- Ni5Cr2O8 (Immm): r²SCAN+U enthalpy of formation -1.56 eV per atom
- Ru3As4Te2 (P21/c): r2SCAN meta-GGA enthalpy of formation -0.46 eV per atom